- La3CuO6 (P2/m): r²SCAN lanthanum phonon band centre 140 cm^-1, copper phonon band centre 272 cm^-1, oxygen phonon band centre 374 cm^-1
- K2BaInAs2 (Pmc2_1): r2SCAN+rVV10 450 nm reflectance 29 %, 550 nm reflectance 30 %, 633 nm reflectance 30 %, 650 nm reflectance 29 %
- L21 Pd2ZrSn: MACE-MPA-0 (a learned potential that was trained on PBE), at its own relaxed structure and not DFT's heat of formation -0.7 eV per atom
- YCo2RuC (P4/mmm): r²SCAN bare intraband plasma frequency ħω_p 2.92 eV, smallest principal Drude plasma energy ħω_p 2.70 eV, energy of the lowest plasmon mode 12.59 eV, total solar absorptance of an opaque surface 49 %, VLT (10 nm film) 24 %, energy width ΔE of the hyperbolic window 0.00 eV
- Ba3NbF10 (Cmcm): r2SCAN shifted to the HSE06 gap a-axis refractive index at 589 nm 1.59, refractive index along the b axis at 589 nm 1.58, refractive index at 589 nm for light polarized along c 1.59
- Sr3Zn2P4 (C2/m): r2SCAN + SOC (remark: The undoped crystal's own electrons and holes change the coefficient by 10 μV/K or more up to 10²⁰ per cm³ at 300 K, up to 10²⁰ at 600 K and up to 10²⁰ at 900 K, and the second set's often at heavier doping and lower temperature too. Those values, of which some even have their sign reversed, hang on the overlap, and on giving electrons and holes the same relaxation time. r2SCAN can close a real gap. HSE06 gives these bands a gap of 0.26 eV) undoped electrical conductivity over relaxation time along the best-conducting direction at 300 K 9.8 ×10¹⁸ per Ω m s, undoped electrical conductivity over relaxation time along the best-conducting direction at 600 K 15 ×10¹⁸ per Ω m s, undoped electrical conductivity over relaxation time along the best-conducting direction at 900 K 20 ×10¹⁸ per Ω m s, second-largest principal value of intrinsic σ/τ at 300 K 9.3 ×10¹⁸ per Ω m s, second-largest principal value of intrinsic σ/τ at 600 K 14 ×10¹⁸ per Ω m s, second-largest principal value of intrinsic σ/τ at 900 K 19 ×10¹⁸ per Ω m s
- GaAl3BAs5 (R3m): HSE06 heat of formation -0.4 eV per atom
- Na2ZrTeS2 (C2/m): r2SCAN shifted to the HSE06 gap long-wavelength refractive index 2.55, electronic part of the relative permittivity (εel) 6.50, refractive index n (λ = 589 nm) 3.06, optical anisotropy Δn in the long-wavelength limit 0.231, birefringence Δn at 589 nm 0.342, E_onset (direct absorption, α = 1/μm) 2.04 eV
- La2NiRu (P2_1/m): r²SCAN La-5d N(EF) per eV per La atom 0.28, La-4f N(EF) per eV per La atom 0.029, Ni-3d N(EF) per eV per Ni atom 0.28, Ru-4d N(EF) per eV per Ru atom 0.33
- zinc-blende indium monophosphide, -0.75% isotropic strain within the (110) plane: CAM-B3LYP calculated band gap Eg 3.8 eV; vs experiment: unstrained InP (sphalerite, F-43m): band gap = 1.35 eV (at Γ)
- ZrW3 (Immm): revTPSS calculated band gap Eg 0.0 eV
- CuAlSnS4 (121) surface (Imma): r²SCAN E_surf 0.5 J/m²
- RuNi5Cu2 (P-6m2), at 10 GPa: SOGGA mean atomic volume 11 Å³ per atom
- Sr6ZrO8 (Fm-3m), at 6 GPa: r²SCAN lowest optical-branch frequency at the BZ center (negative for an imaginary mode) 74.61 cm^-1, κl,avg (300 K) 7.900 W/m-K, average κL at 300 K (isotopically pure) 7.932 W/m-K
- Mg2ZnBe3As3H3 (R3): HSE06 calculated band gap Eg 0.0 eV
- BaAgSeBr (R-3m): r2SCAN+rVV10 electron DOS effective mass 0.35 m₀, effective density of states at the conduction band edge at 300 K 5.1e+18 per cm³, energy offset of the second conduction band from the first 0.42 eV, hole eff. mass 2.2 m₀, effective hole mass for density of states calculations 4.6 m₀, 300 K effective density of valence-band states NV 2.5e+20 per cm³